compound; symmetry; functional; remark; result
Rb2 S3 Sn1; #36; r²SCAN+rVV10; -; conventional cell volume (Z = 4) 736.3 Å³
Al1 As2 Li1 Si7; #186; DFT-r2SCAN; -; "conventional cell volume 458.9 Å³; number of formula units Z 2"
Au1 Ge2 Ru1; #31; PET-OMat-S (machine-learned potential); -; conventional cell volume (Z = 2) 135.3 Å³
K2GeWF12; Cmmm; DFT (LDA); -; "conventional cell volume 471.8 Å³; number of atoms in the cell 32"
Cu6 H2 Ni1 Os6 Ru3 Zn2; #156; DFT-r2SCAN; -; "conventional cell volume 239.6 Å³; number of formula units Z 1; volume per atom 11.98 Å³"
As1 B4 P1 Sb2; #111; MACE-MPA-0 (machine-learned potential); -; "conventional cell volume 123.8 Å³; number of formula units Z 1; volume per atom 15.47 Å³"
Au1 Zn1 Zr2; #123; DFT-PBEsol; -; conventional cell volume (Z = 1) 73.73 Å³
Bi11 Ca1 Cu12 Gd1 S36 Sr11; #6; DFT-r2SCAN; -; conventional cell volume (Z = 1) 1629 Å³
spinel zinc thiochromite; -; PET-OMat-S (machine-learned potential); -; "conventional cell volume (Z = 8) 1011 Å³; volume per atom 18.05 Å³"
In2Sn2O6IBr; Fmmm; DFT-PBEsol; -; "conventional cell volume 788.1 Å³; number of formula units Z 4"
Ba1 Cu1 Sc1 Se3; #11; PET-MAD-S 1.6 (machine-learned potential); -; "conventional cell volume 302.3 Å³; number of atoms in the cell 12"
F6 Mg1 Sr1 Zn1; #149; CAM-B3LYP; -; "conventional cell volume 125.9 Å³; number of formula units Z 1; volume per atom 13.98 Å³"
LaCu2BiO2Se2; P4mm; PBEsol+U; -; conventional cell volume (Z = 1) 137.3 Å³
Mg2 Pb1 Se4 Sn1; #10; DFT-r2SCAN; -; conventional cell volume (8 atoms) 196.3 Å³
Au1 Bi2 In6; #10; DFT-PBEsol; -; "conventional cell volume 254.6 Å³; number of atoms in the cell 9; volume per atom 28.29 Å³"
Al1 Pt1 Tc1 Ti1; #216; vdW-DF2; -; conventional cell volume (Z = 4) 250.6 Å³
TaOs; Pm-3m; DFT-r2SCAN; -; "conventional cell volume (2 atoms) 31.84 Å³; volume per atom 15.92 Å³"
C1 Ge2 Si5; #160; DFT-PBEsol; -; conventional cell volume (hexagonal axes, Z = 3) 434.4 Å³
Cu2SnS4; R-3m; DFT-r2SCAN; -; "conventional cell volume (hexagonal axes) 405.5 Å³; number of atoms in the cell 21"
B2 C1 Co2 Gd1; #139; DFT-r2SCAN; -; "conventional cell volume (12 atoms) 130.6 Å³; volume per atom 10.88 Å³"
S8 Ta1 W1; #89; PET-OMat-S (machine-learned potential); -; "conventional cell volume (10 atoms) 183.2 Å³; volume per atom 18.32 Å³"
Na3AlAs2; Ibam; r²SCAN+rVV10; -; "conventional cell volume 567.4 Å³; number of atoms in the cell 24; volume per atom 23.64 Å³"
BiN9; R-3; r²SCAN+D3(BJ); -; "conventional cell volume (hexagonal axes) 819.7 Å³; number of atoms in the cell 60; volume per atom 13.66 Å³"
Ag1 Hg1 S1; #12; mBEEF; doubtful: it relaxed to a cell whose proportions differ from the given one's by over 8%; conventional cell volume (12 atoms) 335.9 Å³
S3 Sn1 Zn1; #148; MACE-MPA-0 (machine-learned potential); -; "conventional cell volume (hexagonal axes) 701.5 Å³; number of formula units Z 6"
Cu2 In1 Sb1; #26; DFT-r2SCAN; doubtful: it relaxed to a cell whose proportions differ from the given one's by over 8%; conventional cell volume (8 atoms) 153.3 Å³
OsSe2 (osmium diselenide); #58; r²SCAN+rVV10; -; conventional cell volume (Z = 2) 110.2 Å³
Ag3 Fr3 Sb2; #166; r²SCAN+SOC; -; "conventional cell volume (hexagonal axes) 942.2 Å³; number of atoms in the cell 24; volume per atom 39.26 Å³"
C2 Co2 Ni2 Rh1; #55; DFT-PBE; -; "conventional cell volume 143.8 Å³; number of atoms in the cell 14; volume per atom 10.27 Å³"
Mo1 S1 Se3 W1; #156; PBE+D3(BJ); -; "conventional cell volume 114.8 Å³; number of formula units Z 1"
Ge1 Pt7 Si6; #123; DFT-PBEsol; -; "conventional cell volume 203.4 Å³; number of atoms in the cell 14; volume per atom 14.53 Å³"
Pt2 Rh1; #164; DFT-PBE; -; "conventional cell volume 45.33 Å³; number of atoms in the cell 3; volume per atom 15.11 Å³"